First-principles data

Within PET-MAD-S 1.6 (machine-learned potential), ZrTi7N4 (#38) is found to have a volume of the conventional unit cell of 306.5 Å³ and a number of atoms in the cell of 24.

LaNiO3 (#74) was studied in MACE-MPA-0 (machine-learned potential), where its volume of the conventional unit cell (20 atoms) equals 237.9 Å³.

Ge6SnSi3C6 (Pm) was studied in r²SCAN, where its volume of the conventional unit cell equals 225.6 Å³, its number of atoms in the cell equals 16 and its volume per atom equals 14.10 Å³.

TiIrGe (#46) was studied in PBEsol, where its volume of the conventional unit cell equals 533.9 Å³ and its number of formula units Z equals 12.

Within r2SCAN+rVV10, CsMgPO4·6H2O (P63mc) is found to have a volume of the conventional unit cell (50 atoms) of 481.5 Å³.

Within r2SCAN+U, rhombohedral CoZrF6 (R-3) is found to have a volume of the conventional unit cell (hexagonal axes) of 362.2 Å³ and a number of atoms in the cell of 24.

Within r2SCAN+rVV10, Cs2PO4 (#11) is found to have a volume of the conventional unit cell of 307.7 Å³ and a number of formula units Z of 2.

CoRu2 (#166) was studied in r²SCAN, where its volume of the conventional unit cell (hexagonal axes, Z = 12) equals 460.1 Å³.

ZrI2 (R3m) was studied in r2SCAN+D3(BJ), where its volume of the conventional unit cell (hexagonal axes, Z = 3) equals 278.2 Å³.

MoW2Al6 (C222) was studied in PET-MAD-S 1.6 (machine-learned potential), where its volume of the conventional unit cell (18 atoms) equals 272.6 Å³ and its volume per atom equals 15.15 Å³.

Y3Co6Ga2 (#229) was studied in PBE, where its volume of the conventional unit cell equals 701.4 Å³ and its number of atoms in the cell equals 44.

Within r²SCAN, Ba3BN3 (#19) is found to have a volume of the conventional unit cell of 600.0 Å³ and a number of formula units Z of 4.

MgZnO2 (#25) was studied in PBE, where its volume of the conventional unit cell equals 148.8 Å³, its number of atoms in the cell equals 12 and its volume per atom equals 12.40 Å³.

Within HSEsol, Bi24HfGeO40 (#195) is found to have a volume of the conventional unit cell (Z = 1) of 1034 Å³.

RhAsS (#198) was studied in r²SCAN, where its volume of the conventional unit cell equals 196.0 Å³ and its number of atoms in the cell equals 12.

Within vdW-DF2, A-type Y2O3 (P-3m1) is found to have a volume of the conventional unit cell (Z = 1) of 72.19 Å³.